Calculated properties

NaTaS<sub>3</sub> (sodium tantalum sulfide) in #15 by r²SCAN shifted to the HSE06 gap => static refractive index n(0) 2.72, high-frequency relative permittivity 7.37, real part of the complex refractive index at 589 nm 3.34, static electronic birefringence 0.356, birefringence at a wavelength of 589 nm 0.897, direct absorption edge (α = 1 μm⁻¹) 2.25 eV
KIn(BF4)2 in P-3 by r²SCAN shifted to the HSE06 gap => static refractive index n(0) 1.43, high-frequency relative permittivity 2.05, real part of the complex refractive index at 589 nm 1.45, static electronic birefringence 0.002, birefringence at a wavelength of 589 nm 0.002, Abbe no. 37
Ba<sub>2</sub>CePuO<sub>6</sub> (barium cerium plutonium oxide) in #14 by r²SCAN shifted to the HSE06 gap => static refractive index n(0) 2.06, high-frequency relative permittivity 4.26, real part of the complex refractive index at 589 nm 2.13, static electronic birefringence 0.039, birefringence at a wavelength of 589 nm 0.047, Abbe no. 18
YbCN2 in Pnma by r²SCAN shifted to the HSE06 gap => static refractive index n(0) 2.30, high-frequency relative permittivity 5.29, real part of the complex refractive index at 589 nm 2.58, static electronic birefringence 0.427, birefringence at a wavelength of 589 nm 0.495, direct absorption edge (α = 1 μm⁻¹) 2.57 eV
Ra<sub>2</sub>NiNpO<sub>6</sub> (radium nickel neptunium oxide) in #225 by r²SCAN+U shifted to the HSE06 gap => static refractive index n(0) 2.20, high-frequency relative permittivity 4.85, real part of the complex refractive index at 589 nm 2.29, Abbe no. 19, direct absorption edge (α = 1 μm⁻¹) 3.68 eV, calculated absorption threshold measured from the band-gap energy 0.26 eV
SiAsCl in #160 by r²SCAN+rVV10 shifted to the HSE06 gap => static refractive index n(0) 2.44, high-frequency relative permittivity 5.97, real part of the complex refractive index at 589 nm 2.61, static electronic birefringence 0.340, birefringence at a wavelength of 589 nm 0.465, Abbe no. 11
CsSmMo<sub>2</sub>O<sub>8</sub> (cesium samarium molybdenum oxide) in #164 by r²SCAN shifted to the HSE06 gap => static refractive index n(0) 1.76, high-frequency relative permittivity 3.08, real part of the complex refractive index at 589 nm 1.79, static electronic birefringence 0.036, birefringence at a wavelength of 589 nm 0.037, Abbe no. 31
AuAlSe<sub>2</sub> (gold aluminum selenide) in #72 by r²SCAN+rVV10 shifted to the HSE06 gap => static refractive index n(0) 2.64, high-frequency relative permittivity 6.98, real part of the complex refractive index at 589 nm 2.90, static electronic birefringence 0.206, birefringence at a wavelength of 589 nm 0.429, direct absorption edge (α = 1 μm⁻¹) 2.28 eV
PN4H8At in P4/nbm by r²SCAN shifted to the HSE06 gap + SOC => static refractive index n(0) 1.73, high-frequency relative permittivity 3.01, real part of the complex refractive index at 589 nm 1.78, static electronic birefringence 0.074, birefringence at a wavelength of 589 nm 0.076, Abbe no. 25
C<sub>18</sub>H<sub>12</sub>N<sub>2</sub>NiS<sub>2</sub> in #14 by r²SCAN+rVV10 shifted to the HSE06 gap => static refractive index n(0) 2.17, high-frequency relative permittivity 4.71, real part of the complex refractive index at 589 nm 2.49, static electronic birefringence 0.379, birefringence at a wavelength of 589 nm 0.504, direct absorption edge (α = 1 μm⁻¹) 1.93 eV
FeSnP<sub>2</sub>O<sub>8</sub> in #11 by r²SCAN+U shifted to the HSE06 gap => static refractive index n(0) 1.73, high-frequency relative permittivity 3.00, real part of the complex refractive index at 589 nm 1.76, static electronic birefringence 0.021, birefringence at a wavelength of 589 nm 0.028, direct absorption edge (α = 1 μm⁻¹) 4.30 eV
Ba4La2Cu6O13 in Fmmm by r²SCAN shifted to the HSE06 gap => static refractive index n(0) 2.43, high-frequency relative permittivity 5.93, real part of the complex refractive index at 589 nm 2.77, static electronic birefringence 0.597, birefringence at a wavelength of 589 nm 0.977, direct absorption edge (α = 1 μm⁻¹) 2.53 eV
La<sub>7</sub>Mo<sub>7</sub>O<sub>30</sub> (lanthanum molybdenum oxide) in #148 by r²SCAN+U shifted to the HSE06 gap => static refractive index n(0) 2.45, high-frequency relative permittivity 6.01, real part of the complex refractive index at 589 nm 2.29, static electronic birefringence 0.163, birefringence at a wavelength of 589 nm 0.241, direct absorption edge (α = 1 μm⁻¹) 1.23 eV
BiBO<sub>3</sub> in #13 by r²SCAN shifted to the HSE06 gap + SOC => static refractive index n(0) 2.14, high-frequency relative permittivity 4.57, real part of the complex refractive index at 589 nm 2.22, static electronic birefringence 0.148, birefringence at a wavelength of 589 nm 0.178, Abbe no. 17
FeLa<sub>4</sub>OS<sub>6</sub> in #186 by r²SCAN shifted to the HSE06 gap => static refractive index n(0) 2.41, high-frequency relative permittivity 5.79, real part of the complex refractive index at 589 nm 2.53, static electronic birefringence 0.083, birefringence at a wavelength of 589 nm 0.168, direct absorption edge (α = 1 μm⁻¹) 2.71 eV
Li<sub>3</sub>TlZn<sub>4</sub>F<sub>12</sub> (lithium thallium zinc fluoride) in #204 by r²SCAN shifted to the HSE06 gap => static refractive index n(0) 1.60, high-frequency relative permittivity 2.56, real part of the complex refractive index at 589 nm 1.62, Abbe no. 49, direct absorption edge (α = 1 μm⁻¹) 6.09 eV, calculated absorption threshold measured from the band-gap energy 0.35 eV